Computed values

C28H18N6 (P-1) by r2SCAN+rVV10 shifted to the HSE06 gap → ideal solar conversion efficiency of a 0.5 micron thick PV cell without phonon-assisted absorption 16.4 %